DFT results

formula, functional, V/N [A^3/atom]
pyrochlore Y₂Ir₂O₇, PBEsol, 11.7